According to HISS, Nb4WMo3 in P4/mmm, No. 123 has a density of states within about 0.2 eV of the Fermi level of 0.595 states/eV per atom.
According to HSE, ScTa5 in P-62m, No. 189 (pressurized to 1 GPa) has a density of states within about 0.2 eV of the Fermi level of 0.763 states/eV per atom.
At the LAK level, Ir7Cu in Fm-3m, No. 225 (remark: doubtful) shows a density of states within about 0.2 eV of the Fermi level of 1.316 states/eV per atom.
At the r2SCAN+rVV10 level, Pd3Zn in Pm-3m, No. 221 ((001) plane strained biaxially by -1.5%) shows a density of states within about 0.2 eV of the Fermi level of 0.982 states/eV per atom and a mean Fermi velocity of 3.683 10⁵ m/s.
At the HSE level, NbMoSi2 in P3m1, No. 156 (with the lattice vectors of NbMoAs2) shows a density of states within about 0.2 eV of the Fermi level of 0.357 states/eV per atom.
At the HSE12s+SOC level, TaAl in P4/nmm, No. 129 shows a density of states within about 0.2 eV of the Fermi level of 0.458 states/eV per atom and a mean Fermi velocity of 5.885 10⁵ m/s.
At the r2SCAN+D4 level, AuCuIn4(101) surface in P4/mmm, No. 123 (11.1 Å thick layer) shows a density of states within about 0.2 eV of the Fermi level of 0.429 states/eV per atom.
According to DFT-LDA, Nb6MoRu in I4/mmm, No. 139 (applied [110]–[001] shear of +3.6%) has a density of states within about 0.2 eV of the Fermi level of 0.661 states/eV per atom.